With harmonic phonons (r2SCAN+U, with PBEsol+U's Born charges), we obtain for NiMn4O5 [I4/m] (element: O) a lowest optical phonon at Γ (negative if imaginary) by r2SCAN+U of 159 cm⁻¹, a highest phonon at Γ without the LO shift by r2SCAN+U of 450 cm⁻¹, a lowest phonon among the waves that double the cell (negative if imaginary) by r2SCAN+U of 107 cm⁻¹, a most imaginary phonon (negative, or 0 if there is none) by r2SCAN+U of 0 cm⁻¹, a top of the phonon spectrum by r2SCAN+U of 541 cm⁻¹ and a mean phonon frequency by r2SCAN+U of 278 cm⁻¹.